Computed values

Calculations on HfTiSi [R3m] with PET-OMat-S (machine-learned potential) yield a lowest optical phonon at the zone centre (negative if imaginary) of 180.5 cm⁻¹.
Calculations on ordered Ga₀.₅Al₀.₅N [P4/mmm] with DFT-PBEsol yield a lowest optical phonon at the zone centre (negative if imaginary) of 223.4 cm⁻¹, a mean lattice thermal conductivity at 300 K of 25.48 W/(m K), a lattice thermal conductivity across the c axis at 300 K of 27.15 W/(m K), a lattice thermal conductivity along the c axis at 300 K of 22.14 W/(m K) and a mean lattice thermal conductivity at 300 K with a single isotope of each element of 25.62 W/(m K).
Calculations on CaNiCl₃ [Pm3̄m] with MACE-MPA-0 (machine-learned potential) yield a lowest optical phonon at the zone centre (negative if imaginary) of -157.5 cm⁻¹.
With SevenNet-0 (machine-learned potential), we obtain for GaInAsSb [R3m] ([0001] axis strained uniaxially by +4.5%) a lowest optical phonon at the zone centre (negative if imaginary) of 49.02 cm⁻¹.